InGa3As4 (P-43m), As vacancy, in the growth that favours it most
functional: r2SCAN+rVV10 with HSE06 band edges
formation energy (charge +3, Fermi level at VBM): 2.39 eV
formation energy (charge +2, Fermi level at VBM): 2.31 eV
formation energy (charge +1, Fermi level at VBM): 1.92 eV
formation energy (charge 0, Fermi level at VBM): 2.46 eV
formation energy (charge -1, Fermi level at VBM): 3.18 eV
formation energy (charge -2, Fermi level at VBM): 4.13 eV

ilmenite-type SnCaO3, interstitial Sn, in the growth that favours it most
functional: r2SCAN with HSE06 band edges
remark: further charges may be stable
formation energy (charge +4, Fermi level at VBM): -7.37 eV
formation energy (charge 0, Fermi level at VBM): 5.96 eV

InLaSrO4 (Pca21, orthorhombic), Sr vacancy defect, in the growth that favours it most
functional: r2SCAN with HSE06 band edges
formation energy (charge +3, Fermi level at VBM): 1.59 eV
formation energy (charge -1, Fermi level at VBM): 4.58 eV
formation energy (charge -2, Fermi level at VBM): 5.84 eV

ScBiO4 (Cmmm, orthorhombic), interstitial O, in equilibrium with the phases into which the crystal would decompose
functional: r2SCAN with HSE06 band edges
formation energy (charge 0, Fermi level at VBM): 1.82 eV
formation energy (charge -1, Fermi level at VBM): 4.01 eV

RbGe3As3 (Pnma, orthorhombic), substitutional S impurity at the As site, site 4c at 0.12 0.25 0.42, in the growth that favours it most
functional: r2SCAN+rVV10 with HSE06 band edges
formation energy (charge +1, Fermi level at VBM): 0.59 eV
formation energy (charge 0, Fermi level at VBM): 1.49 eV
formation energy (charge -1, Fermi level at VBM): 2.06 eV

AlInSb2 (P-4m2, tetragonal), substitutional Cr impurity at the In site, in the growth that favours it most
functional: r2SCAN+rVV10 with HSE06 band edges
formation energy (charge +1, Fermi level at VBM): 1.52 eV
formation energy (charge 0, Fermi level at VBM): 1.37 eV
formation energy (charge -1, Fermi level at VBM): 1.90 eV
formation energy (charge -2, Fermi level at VBM): 3.07 eV

HgMgSe2 (P-4m2, tetragonal), substitutional Cr impurity at the Mg site, in the growth that favours it most
functional: r2SCAN+rVV10 with HSE06 band edges
remark: further charges may be stable
formation energy (charge +3, Fermi level at VBM): 0.30 eV
formation energy (charge +2, Fermi level at VBM): -0.06 eV
formation energy (charge +1, Fermi level at VBM): 0.26 eV
formation energy (charge 0, Fermi level at VBM): 1.15 eV
formation energy (charge -1, Fermi level at VBM): 3.11 eV

LiZn(CO3)(OH) (Pmn21, orthorhombic), antisite Zn on the Li sublattice, in the growth that favours it most
functional: r2SCAN with HSE06 band edges
formation energy (charge +1, Fermi level at VBM): -2.16 eV
formation energy (charge 0, Fermi level at VBM): 2.94 eV
formation energy (charge -1, Fermi level at VBM): 7.32 eV

ZnGa2GeN4 (I-42m), Li on Zn's site, in equilibrium with the phases into which the crystal would decompose
functional: r2SCAN with HSE06 band edges
remark: further charges may be stable
formation energy (charge 0, Fermi level at VBM): 2.27 eV
formation energy (charge -1, Fermi level at VBM): 2.75 eV

orthorhombic Mo3Sc2O12, interstitial Sc, in the growth that favours it most
functional: r2SCAN with HSE06 band edges
remark: further charges may be stable
formation energy (charge +3, Fermi level at VBM): -7.62 eV
formation energy (charge +2, Fermi level at VBM): -4.25 eV
formation energy (charge +1, Fermi level at VBM): 0.11 eV
formation energy (charge 0, Fermi level at VBM): 4.70 eV

anhydrite (CaSO4), substitutional La impurity at the Ca site, in the growth that favours it most
functional: r2SCAN with HSE06 band edges
formation energy (charge +1, Fermi level at VBM): -3.25 eV
formation energy (charge -1, Fermi level at VBM): 7.18 eV
formation energy (charge -3, Fermi level at VBM): 19.19 eV

BeO (P42/mnm), interstitial Li, in the growth that favours it most
functional: r2SCAN with HSE06 band edges
formation energy (charge +1, Fermi level at VBM): -3.13 eV
formation energy (charge 0, Fermi level at VBM): 4.65 eV